Computed values

Within r²SCAN, Dy2InPd2 in P4/mbm, No. 127 is found to have a superconducting gap parameter Δ without local 4f moments of 0.020 meV, a London penetration depth in the absence of 4f moments of 62 nm, a ξ (no 4f moments) of 3900 nm, a Sommerfeld constant γ including the electron-phonon factor (1 + λ) of 7.7 mJ/(K² mol of formula units), a density of states at the Fermi level for both spins of 0.47 per eV per atom and a Drude plasma energy of 3.8 eV.